Simulation summary

We ran r2SCAN+rVV10 on AgLaBaTe₂S (space group Cmcm) and found that its rms displacement at 298 K (La, a) is 0.085 Å, its rms displacement at 298 K (La, b) is 0.100 Å, its rms displacement at 298 K (La, c) is 0.090 Å, its rms displacement at 298 K (Te, a) is 0.101 Å, its rms displacement at 298 K (Te, b) is 0.097 Å and its rms displacement at 298 K (Te, c) is 0.102 Å.
We ran r2SCAN on sodium sulfhydrate (space group P2₁/m) and found that its rms displacement at 298 K (S, a) is 0.145 Å, its rms displacement at 298 K (S, b) is 0.155 Å and its rms displacement at 298 K (S, c) is 0.149 Å.
When Sr₃Ce₂PaN₆ (strontium cerium protactinium nitride) (space group C2/m) is calculated with r2SCAN, the rms displacement at 298 K (Pa, a) is 0.054 Å, the rms displacement at 298 K (Pa, b) is 0.054 Å, the rms displacement at 298 K (Pa, c) is 0.060 Å, the rms displacement at 298 K (N, a) is 0.092 Å, the rms displacement at 298 K (N, b) is 0.092 Å and the rms displacement at 298 K (N, c) is 0.085 Å.
We ran r2SCAN on KNa2YSi6O15 (space group Imma) and found that its rms displacement at 298 K (K, a) is 0.120 Å, its rms displacement at 298 K (K, b) is 0.219 Å, its rms displacement at 298 K (K, c) is 0.149 Å, its rms displacement at 298 K (Na, a) is 0.123 Å, its rms displacement at 298 K (Na, b) is 0.112 Å and its rms displacement at 298 K (Na, c) is 0.113 Å.